Crystal, Space group, Case, Method, Remark, Result
ScPdGa, No. 62, -, r2SCAN meta-GGA, -, magnitude of the Ga quadrupole coupling constant 46.1 MHz; highest NQR transition frequency for Ga 23.1 MHz
Au3Ge5P6, I-43m, (211) surface, r²SCAN+rVV10, perhaps lowered by a distortion, surface energy 0.98 J/m²